DFT results

formula & symmetry & case & theory & result \\
\hline
InAl2P2Sb & P3m1 & (11-20) surface, 8.1 Å film & r²SCAN+SOC & surface ionization potential 5.09 eV \\
tetragonal Pd1 Sn2 & I4$_{1}$/acd, No. 142 & - & DFT-r2SCAN & bulk modulus 92 GPa \\